First-principles data

compound	space group	case	functional	remark	result
Cs₂I₄O₁₁	P2₁/c	sulfur incorporated on the oxygen sublattice, 4e (0.4, 0.03, 0.61)	DD-RSH-CAM	-	transition level above valence band (+4/+2) 2.23 eV; transition level below conduction band (+4/+2) 3.64 eV; transition level above valence band (+2/0) 2.36 eV; transition level below conduction band (+2/0) 3.51 eV
Na₂Cu₄S₃	C2/m	nitrogen incorporated on the sulfur sublattice, atomic position 4i: 0.35, 0, 0.46	r2SCAN with HSE06 band edges	-	transition level above valence band (0/-1) 0.03 eV; transition level below conduction band (0/-1) 0.74 eV
wurtzite beryllium oxide	P6₃mc	oxygen monovacancy	r2SCAN	-	transition level above valence band (+2/+1) 3.12 eV; transition level above valence band (+1/0) 3.34 eV; transition level above valence band (0/-2) 7.66 eV
DyBi2O4I	P4/mmm	I vacancy	HSE06	4f levels left out	transition level above valence band (+1/0) 2.17 eV; transition level below conduction band (+1/0) 0.00 eV
MgGa₂SiAs₄	I-42m	arsenic monovacancy	r2SCAN with HSE06 band edges	-	transition level above valence band (+1/0) 0.85 eV; transition level below conduction band (+1/0) 0.70 eV; transition level above valence band (0/-1) 0.92 eV; transition level below conduction band (0/-1) 0.63 eV; transition level above valence band (-1/-2) 1.49 eV; transition level below conduction band (-1/-2) 0.06 eV
LaAg₃P₂S₈	C2/c	nitrogen incorporated on the sulfur sublattice, Wyckoff site 8f, x = 0.14, y = 0.25, z = 0.31	r2SCAN with HSE06 band edges	-	transition level above valence band (0/-1) 0.73 eV; transition level below conduction band (0/-1) 2.31 eV
Y₃CuO₆	P-1	yttrium monovacancy, atomic position 2i: 0.39, 0.47, 0.73	HSE06	further charges may be stable	transition level above valence band (+2/+1) 0.35 eV; transition level below conduction band (+2/+1) 1.91 eV; transition level above valence band (+1/0) 0.46 eV; transition level below conduction band (+1/0) 1.80 eV; transition level above valence band (0/-1) 1.20 eV; transition level below conduction band (0/-1) 1.06 eV
Ba₅Bi₂O₁₀	Cc	barium self-interstitial	HSE06	further charges may be stable	transition level above valence band (+2/0) 1.82 eV; transition level below conduction band (+2/0) 0.96 eV
monoclinic ZrO2	P21/c	Mg on Zr's site next to Ta on Zr's site	r2SCAN	the host may rearrange around Mg_Zr–Ta_Zr(+1)	transition level above valence band (+1/-1) 0.38 eV
Li₄TaNb₃O₁₂	R3	fluorine incorporated on the oxygen sublattice, 9b position, fractional coordinates 0.01, 0.38, 0.47	HSE06	further charges may be stable	transition level above valence band (+1/0) 4.31 eV; transition level below conduction band (+1/0) 0.79 eV
O₀.₆₆₆₇Hf₀.₃₃₃₃ glass	-	chromium incorporated on the hafnium site, site-averaged	HSE06	this method failed its lab check; a learned potential made the glass	transition level above valence band (+1/0) 1.40 eV; transition level below conduction band (+1/0) 4.22 eV; transition level above valence band (0/-1) 2.00 eV; transition level below conduction band (0/-1) 3.62 eV
AgBiSCl₂	Cmcm	silver-on-bismuth antisite defect	HSE06	further charges may be stable	transition level above valence band (0/-1) 0.00 eV; transition level below conduction band (0/-1) 1.96 eV; transition level above valence band (-1/-2) 0.03 eV; transition level below conduction band (-1/-2) 1.93 eV
M-type holmium tantalate	-	fluorine incorporated on the oxygen sublattice, Wyckoff site 8f, x = 0.16, y = 0.29, z = 0.66	HSE06	4f levels left out	transition level above valence band (+1/0) 4.76 eV; transition level below conduction band (+1/0) 0.96 eV; transition level above valence band (0/-1) 4.97 eV; transition level below conduction band (0/-1) 0.74 eV
Mg₃Si₆P₈	P4₃32	phosphorus monovacancy, 24e (0.11, 0.14, 0.38)	r2SCAN with HSE06 band edges	further charges may be stable	transition level above valence band (+1/0) 1.26 eV; transition level below conduction band (+1/0) 1.43 eV; transition level above valence band (0/-1) 1.53 eV; transition level below conduction band (0/-1) 1.15 eV
ZnInGaO4	R3m	La on Zn's site	DD-RSH-CAM	further charges may be stable	transition level above valence band (+1/0) 4.44 eV; transition level below conduction band (+1/0) 0.03 eV
Y(CN₂)F	P2₁/m	hydrogen at an interstitial site	DD-RSH-CAM	-	transition level above valence band (+1/-1) 3.55 eV; transition level below conduction band (+1/-1) 2.19 eV
antifluorite potassium telluride	-	nitrogen incorporated on the tellurium sublattice	HSE06	-	transition level above valence band (+2/0) 0.99 eV; transition level below conduction band (+2/0) 2.00 eV
rock salt barium telluride	Fm-3m	iodine incorporated on the tellurium sublattice	HSE06	-	transition level above valence band (+1/0) 2.26 eV; transition level below conduction band (+1/0) 0.04 eV
ZrOS	P213	Al on Zr's site	HSE06	further charges may be stable	transition level above valence band (0/-1) 0.55 eV; transition level below conduction band (0/-1) 2.99 eV
bismuth platinate pyrochlore	-	nitrogen incorporated on the oxygen sublattice, Wyckoff site 48f, x = 0.42, y = 0.12, z = 0.12	r2SCAN with HSE06 band edges	-	transition level above valence band (0/-1) 0.26 eV; transition level below conduction band (0/-1) 1.83 eV
Ag3SbSe2S2	C2	Sb on Ag's site, site 2a at 0 0 0	r2SCAN+rVV10 with HSE06 band edges	further charges may be stable; From another starting structure this defect rearranged the whole cell, so a lower form exists, its energies are upper limits, and its levels may be wrong	transition level above valence band (+2/0) 0.44 eV; transition level below conduction band (+2/0) 0.64 eV
Ge₅Si₁₁	P1	aluminum incorporated on the germanium sublattice, 1a position with (x, y, z) = (0.49, 0.43, 0.69)	r2SCAN with HSE06 band edges	-	transition level above valence band (0/-1) 0.03 eV; transition level below conduction band (0/-1) 1.05 eV
Cu₂ScGaO₄	P-3m1	zirconium incorporated on the scandium sublattice	DD-RSH-CAM	-	transition level above valence band (+1/0) 3.21 eV; transition level below conduction band (+1/0) 0.06 eV
Ag₂GaAlO₄	P-3m1	aluminum monovacancy	r2SCAN with HSE06 band edges	-	transition level above valence band (-2/-3) 1.44 eV; transition level below conduction band (-2/-3) 0.99 eV
Sb₂TeSe₂	R3m	tin incorporated on the antimony sublattice, 3a position with (x, y, z) = (0, 0, 0.21)	r2SCAN+rVV10 with HSE06 band edges	-	transition level above valence band (0/-1) 0.00 eV; transition level below conduction band (0/-1) 0.64 eV
O₀.₆₃₆₄Zr₀.₁₈₁₈Al₀.₁₈₁₈ glass	-	carbon at an interstitial site, site-averaged	HSE06	this method failed its lab check; a learned potential made the glass	transition level above valence band (+1/0) 3.37 eV; transition level below conduction band (+1/0) 1.90 eV; transition level above valence band (0/-1) 3.66 eV; transition level below conduction band (0/-1) 1.61 eV; transition level above valence band (-1/-2) 3.52 eV; transition level below conduction band (-1/-2) 1.75 eV
Li₃DySb₂	P-3m1	magnesium incorporated on the dysprosium sublattice	HSE06	4f levels left out	transition level above valence band (0/-1) 0.00 eV; transition level below conduction band (0/-1) 0.12 eV
InSiSe₃	P-31m	selenium monovacancy	HSE06	-	transition level above valence band (+2/+1) 0.45 eV; transition level below conduction band (+2/+1) 1.18 eV; transition level above valence band (+1/0) 0.73 eV; transition level below conduction band (+1/0) 0.90 eV
BaYCuTe₂Se	Cmcm	nitrogen incorporated on the selenium sublattice	DD-RSH-CAM	-	transition level above valence band (0/-1) 0.03 eV; transition level below conduction band (0/-1) 1.47 eV
Pr₂(HPO₃)₃·H₂O	P2₁/c	calcium incorporated on the praseodymium sublattice, 4e (0.09, 0.21, 0.46)	DD-RSH-CAM	further charges may be stable; 4f levels left out	transition level above valence band (0/-1) 2.36 eV; transition level below conduction band (0/-1) 7.45 eV
Sr₃Ga₂O₆	I4/mmm	gallium-on-strontium antisite defect, 2a position with (x, y, z) = (0, 0, 0)	r2SCAN with HSE06 band edges	-	transition level above valence band (+1/0) 2.83 eV; transition level below conduction band (+1/0) 0.02 eV
CuScSb₂S₅	Cmc2₁	tellurium incorporated on the antimony sublattice, 4a position with (x, y, z) = (0, 0.41, 0.19)	HSE06	-	transition level above valence band (+1/0) 0.87 eV; transition level below conduction band (+1/0) 0.71 eV; transition level above valence band (0/-1) 0.89 eV; transition level below conduction band (0/-1) 0.69 eV